Simulation summary

compound & symmetry & system & functional & result \\
\hline
Bi$_{3}$InMo$_{2}$O$_{12}$ & C2/c & - & r²SCAN & shear modulus μ 36.1 GPa; elastic modulus (E) 91.7 GPa; Poisson ratio (ν) 0.27; crystal density 7.27 g/cc; inverse volume compressibility 63.2 GPa; universal anisotropy index A^U 0.53 \\
ZrS$_{2}$(0001) (P$\bar{3}$m1) grown on DyNiSb(110) (F$\bar{4}$3m) & - & - & r2SCAN+rVV10 & work of separation 1.16 J/m²; shortest film–substrate distance 2.24 Å; interface dipole (ID) 1.84 eV \\
AlSeCl$_{7}$ & P1 & P = 2 GPa & rVV10 & frequency of the lowest Γ-point optical mode (negative values denote imaginary frequencies) 54.55 cm-1 \\
Cs$_{6}$Hg$_{2}$Cl & P2$_{1}$/c & - & r²SCAN & computed band gap with SOC 0.00 eV \\
Y2Cu3Ga5 & Ibam & (010) surface & r²SCAN & surface energy σ 1.37 J/m² \\
Cd4B6O13 & I-43m & - & r²SCAN & energy above the convex hull 24 meV atom⁻¹; energy of cohesion 5.56 eV atom⁻¹; crystal density 5.04 g/cc \\
BAl$_{3}$N$_{3}$P & Amm2 & - & r²SCAN & frequency of the lowest Γ-point optical mode (negative values denote imaginary frequencies) 198.7 cm-1 \\
ZrCo$_{2}$Zn & Fm$\bar{3}$m & - & r²SCAN & bulk modulus 130 GPa \\